Simulation summary

crystal	space group	method	result
In$_2$TeSe$_2$	I4$_1$md	r2SCAN+rVV10	unit-cell volume 678.2 Å³; number of atoms in the cell 20; volume per atom 33.91 Å³
BiTa$_2$S$_7$	Pm	r2SCAN+rVV10	unit-cell volume 438.6 Å³; number of atoms in the cell 20
PtNiGeSi	Pmn2$_1$	SevenNet-0 (machine-learned potential)	conventional cell volume 116.1 Å³; number of formula units Z 2
Ge$_7$O$_{23}$H$_{18}$	R3	HSE06+D3	conventional cell volume (hexagonal axes, 144 atoms) 1404 Å³
ZnTe	F-43m	PET-MAD-S 1.6 (machine-learned potential)	unit cell volume (8 atoms) 228.1 Å³
Lu$_4$Zr$_3$O$_{12}$	P$\bar{1}$	r2SCAN meta-GGA	unit cell volume (Z = 1) 243.6 Å³; volume per atom 12.82 Å³
Ir$_2$ZrSi	Cmcm	r2SCAN meta-GGA	unit-cell volume (16 atoms) 248.0 Å³
CuAg$_2$PCl$_6$	R3	r2SCAN+D3(BJ)	volume of the conventional unit cell (hexagonal axes, Z = 3) 923.8 Å³
PbHfO$_3$ (lead hafnate)	R3c	r2SCAN meta-GGA	cell volume (hexagonal axes, 30 atoms) 427.5 Å³
C$_4$H$_8$Cl$_2$O	C2/c	r2SCAN+rVV10	conventional cell volume (120 atoms) 1349 Å³
Pd$_5$Ge	C2/m	GGA-PBEsol	cell volume V 174.9 Å³; number of atoms in the cell 12
HgCdP4N8	P-4	r2SCAN meta-GGA	volume of the unit cell 164.8 Å³; number of formula units Z 1
Cr$_2$N (dichromium nitride)	P$\bar{3}$1m	MACE-MPA-0 (a learned potential that was trained on PBE), at its own relaxed structure and not DFT's	volume of the unit cell (9 atoms) 84.15 Å³; volume per atom 9.350 Å³
YPt$_2$Ni$_3$	P6/mmm	r2SCAN meta-GGA	cell volume V (Z = 1) 92.06 Å³; volume per atom 15.34 Å³
Mg$_5$LaY$_2$	I4/mmm	r2SCAN meta-GGA	unit cell volume 434.9 Å³; number of atoms in the cell 16
hcp praseodymium	-	r2SCAN meta-GGA	conventional cell volume (2 atoms) 74.84 Å³